We ran DFT (r2SCAN) on SiGe (001) with a ScPd3 overlayer and found that its interface energy is 0.04 J/m².
When the (0 1 0) facet of titanium niobium boride (TiNbB3) [Cmcm, orthorhombic] is calculated with RPBE, the adsorption energy of N by RPBE is -2.37 eV.
When EuCuP [P63/mmc] is calculated with DFT (r2SCAN), the mean Bader charge (Eu) is 1.38 e, the mean Bader charge (Cu) is -0.11 e and the mean Bader charge (P) is -1.27 e.
We ran r2SCAN+rVV10 with HSE06 band edges on O incorporated on the S sublattice in TlGeS2 [Pnma, orthorhombic] (position 8d, fractional coordinates 0.16, 0.5, 0.65, growth limit with the lowest E_form for this defect) (remark: further charges may be stable) and found that its formation energy with Fermi level at valence band top (charge 0) is 0.44 eV.
We ran r2SCAN with HSE06 band edges on F on S's site in Ag2Al2SeS3 [C2] (site 4c at 0.25 0.27 0.7) and found that its transition level above valence band (+1/-1) is 2.10 eV and its transition level below conduction band (+1/-1) is 0.81 eV.
We ran DFT (r2SCAN) on KCuHgF6 [P312] and found that its electron density of states mass is 10 m_e, its effective density of conduction states at 300 K is 8.2e+20 per cm³, its distance to the next conduction band of its spin is 0.02 eV, its distance to the conduction bottom of the other spin is 1.97 eV, its hole mass is 16 m_e and its hole density of states mass is 12 m_e.
When V7Cr [I4/mmm] is calculated with DFT (r2SCAN), the resistivity times mean free path along worst axis is 7.10 ×10⁻¹⁶ Ω m².
We ran DFT (r2SCAN) on lanthanum magnesium niobium oxide (La2MgNbO6) [P21/c, monoclinic] and found that its mean spins with what they induce (Nb) is 1 μB.
We ran HSE06 + spin-orbit coupling on negative charge carriers (e⁻) in γ-Ba4Ta2O9 [P63/m, hexagonal] and found that its highest power factor over relaxation time (300 K) is 15 ×10¹⁰ W/(m K² s), its highest power factor over relaxation time (600 K) is 27 ×10¹⁰ W/(m K² s) and its highest power factor over relaxation time (900 K) is 33 ×10¹⁰ W/(m K² s).
When cadmium zinc selenide (CdZn4Se5) [R3m, rhombohedral] is calculated with DFT (r2SCAN) (remark: signs depend on the cell's orientation), the ions' part of the Pockels coefficient (r33) is -0.29 pm/V, the ions' part of the Pockels coefficient (r22) is 0.32 pm/V, the ions' part of the Pockels coefficient (r51) is 0.24 pm/V and the ions' part of the Pockels coefficient (r13) is 0.09 pm/V.
When Al3As2Sb [I-4m2, tetragonal] ((110) in-plane biaxial strain of +2.25%) is calculated with DFT-PBEsol, the energy relative to the unstrained cell is 7.258 meV/atom and the mean in-plane stress, positive in tension is 2.040 GPa.
We ran r2SCAN+rVV10 with HSE06 band edges on P63/mmc ScAl3C3(0001) on Fd-3m Si(111) and found that its valence offset (film less substrate) is 0.62 eV and its conduction offset (film less substrate) is 0.24 eV.
When Ba2AgAu6Bi intermetallic [C2/m, monoclinic] is calculated with DFT (r2SCAN), the plasma frequency is 3.20 eV, the rms Fermi velocity is 5.72 ×10⁵ m/s, the resistivity times mean free path is 30.0 ×10⁻¹⁶ Ω m², the lowest plasma frequency is 1.94 eV, the highest plasma frequency is 3.76 eV and the resistivity times mean free path along best axis is 22.5 ×10⁻¹⁶ Ω m².
When B2CO [Amm2, orthorhombic] is calculated with DFT (r2SCAN), the density is 2.84 g/cm³, the energy above competing phases is 138 meV/atom and the cohesive energy is 6.70 eV/atom.
We ran DFT-PBEsol on calcium hafnium zirconium antimonide (Ca3Hf2ZrSb6) [Cm, monoclinic] and found that its bulk modulus is 59 GPa.
We ran r2SCAN+rVV10 on C11H14AuCl4NOS [P-1, triclinic] and found that its distance to the next valence band is 0.00 eV.
When lead platinum oxide (PbPtO2) [Imma, orthorhombic] is calculated with DFT (r2SCAN), the volume is 15 Å³/atom.
When palladium gold antimonide (Pd6Au5Sb) [Immm, orthorhombic] is calculated with DFT (r2SCAN), the states at the Fermi level per eV per atom of its element (Pd 4d) is 0.23, the states at the Fermi level per eV per atom of its element (Au 5d) is 0.095, the states at the Fermi level per eV per atom of its element (Sb 5s) is 0.085 and the states at the Fermi level per eV per atom of its element (Sb 5p) is 0.39.
When Na2CuScF7 [Pnma] is calculated with hybrid DFT (HSE06), the calculated least direct gap is 4.71 eV.
We ran HSEsol on C8H9NSe [P-1, triclinic] ((001) in-plane biaxial strain of +0.75%) and found that its calculated smallest direct gap is 2.867 eV.
When Ba2B10O17 [P-1] is calculated with DFT (LDA), the calculated least direct gap is 5.78 eV.
We ran DFT-PBEsol on potassium lithium selenide (KLiSe) [P-6m2, hexagonal] and found that its hole mass (harmonic mean over directions) is 0.940 m_e, its shear modulus (Hill average) is 15.87 GPa, its Young's modulus (Hill average) is 39.13 GPa, its elastic constant C11 is 58.46 GPa and its elastic constant C12 is 18.76 GPa.
We ran DFT (r2SCAN) on YNi5Al7 intermetallic [Imm2, orthorhombic] and found that its elastic constant (C11) is 277 GPa, its elastic constant (C12) is 75.3 GPa, its elastic constant (C13) is 59.9 GPa, its elastic constant (C22) is 294 GPa, its elastic constant (C23) is 57.2 GPa and its elastic constant (C33) is 315 GPa.
We ran r2SCAN+rVV10 on potassium dysprosium magnesium chloride (KDyMgCl6) [P-31c, trigonal] (remark: 4f levels left out) and found that its energy above hull is 22 meV/atom and its density is 2.85 g/cm³.